Compound	Space group	Functional	Unit cell volume [Å³]	Number of atoms in the cell	Volume per atom [Å³]
CoNi3Cu2	P-3m1, #164	EAM (force field)	134.6	12	11.22